{"formula": "Ge3La2S6", "sg": "R3m", "xc": "HISS", "theoretical E_gap [eV]": 0.00}
{"formula": "SrFeRuO6", "sg": "P312", "case": "at 300 K", "xc": "r2SCAN+U", "median group speed of heat-carrying modes in the direction of best heat conduction [km/s]": 2.3, "median relaxation time τ of the heat carriers in the direction of maximum thermal conductivity [ps]": 8.6}